Calculated properties

At the r2SCAN+rVV10 level, orthorhombic NiSb2(101) grown on tetragonal Ba2ZnN2(001) (remark: this method failed a lab check: work of separation) shows an interfacial work of separation of 0.816 J/m2.
According to r2SCAN+rVV10, tetragonal Na2HgO2(001) grown on orthorhombic Cu2MgSiSe4(110) has an interfacial work of separation of 0.53 J/m2, a shortest distance across the interface of 1.91 Å and an interfacial dipole energy of -1.90 eV.
At the r2SCAN+rVV10 level, orthorhombic Si2N2O(110) grown on orthorhombic YCrO3(110) shows an interfacial work of separation of 2.54 J/m2, a shortest distance across the interface of 1.65 Å and an interfacial dipole energy of 2.99 eV.
According to r2SCAN+rVV10, cubic NdS(100) grown on hexagonal Ru(0001) has an interfacial work of separation of 2.21 J/m2, a shortest distance across the interface of 2.79 Å and a work function difference (NdS minus Ru) of -2.70 eV.
According to r2SCAN+rVV10, Pnma PdGe(101) on F-43m BP(110) (remark: this method failed a lab check: work of separation) has an interfacial work of separation of 1.66 J/m2.
According to r2SCAN+rVV10, hexagonal NbAu2(11-20) grown on hexagonal ZrTe(10-10) has an interfacial work of separation of 1.54 J/m2, a shortest distance across the interface of 2.76 Å and a work function difference (NbAu2 minus ZrTe) of 0.51 eV.
At the r2SCAN+rVV10 level, a stack of two CaB2N2H10 monolayers shows a work of adhesion of 0.274 J/m2, an interlayer shear force constant per unit area of 9.4 GPa/nm and an interlayer gap d_gap (nucleus to nucleus) of 0.908 Å.
At the r2SCAN+rVV10 level, cubic CaS(100) grown on tetragonal TaBO4(110) shows an interfacial work of separation of 0.52 J/m2, a shortest distance across the interface of 2.22 Å and an interfacial dipole energy of -1.21 eV.
At the r2SCAN+rVV10 level, a film of Zn(0001) on LaB6(111) shows an interfacial work of separation of 1.10 J/m2, a work of adhesion Wad (at most 2γ_metal) of 1.10 J/m2 and an equilibrium interface separation deq of 2.32 Å.
At the r2SCAN+rVV10 level, a film of TiN(001) on MoSi2(001) shows an interfacial work of separation of 1.88 J/m2, a work of adhesion Wad (at most 2γ_metal) of 1.88 J/m2 and an equilibrium interface separation deq of 2.32 Å.
According to r2SCAN+rVV10, tetragonal TaNi2(001) grown on monoclinic Nb6C5(021) has an interfacial work of separation of 4.04 J/m2, a shortest distance across the interface of 1.89 Å and a work function difference (TaNi2 minus Nb6C5) of 1.78 eV.
At the r2SCAN+rVV10 level, a film of Pb(111) on GaPO4(01−12) (remark: this method failed a lab check: a work of adhesion's change between two substrates) shows an interfacial work of separation of 0.49 J/m2, a work of adhesion Wad (at most 2γ_metal) of 0.49 J/m2 and a θc of 86 °.